{"formula": "V₂Ru₃In", "sg": "P4/mmm, No. 123", "xc": "r2SCAN", "energy of formation [eV per atom]": -0.30}
{"formula": "Ca₃HgBr₈", "sg": "R3̄m, No. 166", "xc": "r2SCAN+rVV10", "energy of formation [eV per atom]": -1.84}
{"formula": "ordered ScSb₀.₅As₀.₅", "sg": "R3̄m, No. 166", "xc": "r2SCAN", "energy of formation [eV per atom]": -1.34}
{"formula": "SrAgTeBr", "sg": "R3̄m, No. 166", "xc": "r2SCAN+rVV10", "energy of formation [eV per atom]": -1.41}